Ca1 Cu1 Sb1 (P63/mmc, no. 194) by HSE06+SOC -> hole effective mass along the heaviest direction 0.47 mₑ, DOS effective mass m*_DOS (holes) 0.15 mₑ, effective density of states in the valence band at 300 K 1.4e+18 per cm³